MACE-MPA-0 (machine-learned potential) predicts that K2Cd2OSe2 in C2/m, #12 has a cell volume (14 atoms) of 374.3 Å³.
PET-MAD-S 1.6 (machine-learned potential) predicts that HfMoSi in Pnma, #62 has a cell volume (12 atoms) of 197.6 Å³.
r²SCAN+rVV10 predicts that Rb2Cd5As4 in Cmcm has a unit cell volume of 1174 Å³, a number of atoms in the cell of 44 and a volume per atom of 26.68 Å³.
r2SCAN predicts that Al4SnSe8 in R3m, #160 has a unit cell volume (hexagonal axes) of 896.3 Å³ and a number of formula units Z of 3.
PBEsol predicts that NbW7 in Im-3m, #229 has a cell volume V (16 atoms) of 253.8 Å³.
PBEsol gives In2O3 in Pnnm, #58 a cell volume V (10 atoms) of 177.2 Å³ and a volume per atom of 17.72 Å³.
PBE predicts that ordered Cd0.5Hg0.5S0.5Se0.5 in R3m, #160 has a cell volume V (hexagonal axes, 12 atoms) of 339.5 Å³.
r²SCAN+D3(BJ) gives K4CdAsP in R3m, #160 a unit cell volume (hexagonal axes) of 761.1 Å³ and a number of atoms in the cell of 21.
PBEsol predicts that Nb5W4Ta in P4/mmm has a unit-cell volume (10 atoms) of 167.0 Å³.
optB88-vdW predicts that ZrS in P4/nmm, #129 has a volume of the conventional unit cell of 72.64 Å³, a number of formula units Z of 2 and a volume per atom of 18.16 Å³.
r²SCAN+U gives Li2Co(CO3)2 in Fdd2, #43 a volume of the conventional unit cell (88 atoms) of 953.0 Å³.
r2SCAN predicts that ZrNb9 in P4/m, #83 has a unit cell volume of 184.9 Å³ and a number of formula units Z of 1.
optB86b-vdW gives In3Al3As2Sb4 in P3m1 a unit-cell volume of 364.3 Å³ and a number of formula units Z of 1.
PBEsol+D3(BJ) predicts that CaMg2As2 in P-3m1, #164 has a volume of the conventional unit cell (5 atoms) of 111.0 Å³.
r²SCAN+rVV10 predicts that CuGa3As2Se2 in P-4m2 has a unit cell volume of 176.2 Å³, a number of atoms in the cell of 8 and a volume per atom of 22.03 Å³.
r2SCAN gives AgGaAl in P3m1 a unit cell volume of 50.01 Å³, a number of formula units Z of 1 and a volume per atom of 16.67 Å³.
rev-vdW-DF2 gives Sn2TiTe5Se in Cm, #8 a unit cell volume (Z = 2) of 533.6 Å³.
PBE gives ordered Zn0.5Cd0.25Hg0.25Te in P-42m, #111 a unit cell volume of 263.3 Å³ and a number of atoms in the cell of 8.
r2SCAN gives Ti3Au4C2 in R-3m, #166 a unit-cell volume (hexagonal axes) of 389.6 Å³, a number of atoms in the cell of 27 and a volume per atom of 14.43 Å³.
PBEsol predicts that NbW3Co2Ni2Ge4 in Pm, #6 has a volume of the unit cell (Z = 1) of 160.0 Å³.
HSE06 predicts that wurtzite MnTe in P63mc, #186 (remark: not the ground state) has a unit cell volume (4 atoms) of 132.2 Å³ and a volume per atom of 33.06 Å³.
r2SCAN gives Sc2W3Si4 in P21/c, #14 a unit-cell volume (Z = 2) of 279.4 Å³.
rSCAN gives SrCaAuSb in F-43m, #216 a unit cell volume (16 atoms) of 456.4 Å³ and a volume per atom of 28.53 Å³.
MACE-MPA-0 (machine-learned potential) gives CsMgZn3Sb3 in Pmm2, #25 a cell volume V (8 atoms) of 240.7 Å³.
HSE06 gives Mo5Ru3Ni2 in Cm, #8 a unit-cell volume (20 atoms) of 275.8 Å³.
PET-OMAD-S (machine-learned potential) predicts that IrRhZn4Si2 in P-6m2 has a volume of the unit cell (8 atoms) of 115.4 Å³.
MACE-MPA-0+D3(BJ) (machine-learned potential) predicts that ordered HfS1.75Se0.25 in Cm, #8 has a conventional cell volume of 524.8 Å³, a number of atoms in the cell of 24 and a volume per atom of 21.87 Å³.
PBEsol gives LaNiO3 in Imma, #74 a unit cell volume of 218.6 Å³ and a number of atoms in the cell of 20.
r²SCAN+U gives Sr3LaMn2Ti2O12 in P1, #1 a cell volume V (Z = 1) of 234.8 Å³ and a volume per atom of 11.74 Å³.
r²SCAN-L predicts that ThSi2-type BaGe2 in I41/amd has a cell volume V (12 atoms) of 340.1 Å³.
r²SCANh predicts that Mg2Zn2GeSi2As6S in P1 has a unit cell volume of 314.9 Å³, a number of atoms in the cell of 14 and a volume per atom of 22.49 Å³.
r2SCAN gives PrPaO4 in C2/m, #12 a unit cell volume (Z = 4) of 333.6 Å³ and a volume per atom of 13.90 Å³.